AlCu3 (R-3m, rhombohedral) by r²SCAN -> Cu 3d PDOS at EF (states/eV/Cu atom) 0.097, Al 3p PDOS at EF (states/eV/Al atom) 0.38
Pd4Mg (I4/m, tetragonal) by r²SCAN -> Pd 4d PDOS at EF (states/eV/Pd atom) 1.16
RuSb (Pnma) by r²SCAN -> Ru 4d PDOS at EF (states/eV/Ru atom) 1.47, Sb 5s PDOS at EF (states/eV/Sb atom) 0.052, Sb 5p PDOS at EF (states/eV/Sb atom) 0.29
Al9Ni3Ca2 (Cmcm, orthorhombic) by r²SCAN -> Ca 3d PDOS at EF (states/eV/Ca atom) 0.28, Ni 3d PDOS at EF (states/eV/Ni atom) 0.13, Al 3p PDOS at EF (states/eV/Al atom) 0.13
SnGa8Ag6 (R-3, rhombohedral) by r²SCAN -> Ag 4d PDOS at EF (states/eV/Ag atom) 0.058, Ga 4s PDOS at EF (states/eV/Ga atom) 0.11, Ga 4p PDOS at EF (states/eV/Ga atom) 0.33, Sn 5s PDOS at EF (states/eV/Sn atom) 0.078, Sn 5p PDOS at EF (states/eV/Sn atom) 0.63
BiPd5Se2 (I4/mmm, tetragonal) by r2SCAN+rVV10 -> Pd 4d PDOS at EF (states/eV/Pd atom) 0.38, Bi 6s PDOS at EF (states/eV/Bi atom) 0.037, Bi 6p PDOS at EF (states/eV/Bi atom) 0.41, Se 4p PDOS at EF (states/eV/Se atom) 0.59
Mg2LaSb2 (I4/mmm, tetragonal) by r2SCAN+rVV10 -> La 5d PDOS at EF (states/eV/La atom) 1.01, La 4f PDOS at EF (states/eV/La atom) 0.072, Sb 5s PDOS at EF (states/eV/Sb atom) 0.011, Sb 5p PDOS at EF (states/eV/Sb atom) 0.078
Sr2MgAg4Al3 (P-4m2) by r²SCAN -> Sr 4d PDOS at EF (states/eV/Sr atom) 0.72, Ag 4d PDOS at EF (states/eV/Ag atom) 0.072, Al 3p PDOS at EF (states/eV/Al atom) 0.92
Rh3ErSi2 (Imma, orthorhombic) by r²SCAN -> Er 5d PDOS at EF (states/eV/Er atom) 0.24, Rh 4d PDOS at EF (states/eV/Rh atom) 0.12, Si 3p PDOS at EF (states/eV/Si atom) 0.092
Fe2TaTi3 (P4/mmm, tetragonal) by r²SCAN -> Ti 3d PDOS at EF (states/eV/Ti atom) 0.62, Ta 5d PDOS at EF (states/eV/Ta atom) 0.64, Fe 3d PDOS at EF (states/eV/Fe atom) 0.43
Rh3Mg2Ge (Cmmm, orthorhombic) by r²SCAN -> Rh 4d PDOS at EF (states/eV/Rh atom) 0.30, Ge 4s PDOS at EF (states/eV/Ge atom) 0.019, Ge 4p PDOS at EF (states/eV/Ge atom) 0.12
SnRhTcTi (F-43m, cubic) by r²SCAN -> Ti 3d PDOS at EF (states/eV/Ti atom) 0.039, Tc 4d PDOS at EF (states/eV/Tc atom) 0.015, Rh 4d PDOS at EF (states/eV/Rh atom) 0.037, Sn 5s PDOS at EF (states/eV/Sn atom) 0.00, Sn 5p PDOS at EF (states/eV/Sn atom) 0.006
Al2Pt9Ni (P4/mmm, tetragonal) by r²SCAN -> Ni 3d PDOS at EF (states/eV/Ni atom) 1.59, Pt 5d PDOS at EF (states/eV/Pt atom) 0.87, Al 3p PDOS at EF (states/eV/Al atom) 0.11
ZnPt3Zr2 (P4mm, tetragonal) by r²SCAN -> Zr 4d PDOS at EF (states/eV/Zr atom) 0.54, Pt 5d PDOS at EF (states/eV/Pt atom) 0.14, Zn 3d PDOS at EF (states/eV/Zn atom) 0.003
SnCo2La4 (Cc, monoclinic) by r²SCAN -> La 5d PDOS at EF (states/eV/La atom) 0.47, La 4f PDOS at EF (states/eV/La atom) 0.051, Co 3d PDOS at EF (states/eV/Co atom) 0.36, Sn 5s PDOS at EF (states/eV/Sn atom) 0.013, Sn 5p PDOS at EF (states/eV/Sn atom) 0.34
Sn7Pd4Sr3 (C2/m, monoclinic) by r²SCAN -> Sr 4d PDOS at EF (states/eV/Sr atom) 0.35, Pd 4d PDOS at EF (states/eV/Pd atom) 0.21, Sn 5s PDOS at EF (states/eV/Sn atom) 0.081, Sn 5p PDOS at EF (states/eV/Sn atom) 0.43